* CsCuF5 (space group No. 71): PBEsol+DMFT electronic specific heat coefficient 2.632 mJ/(mol K²)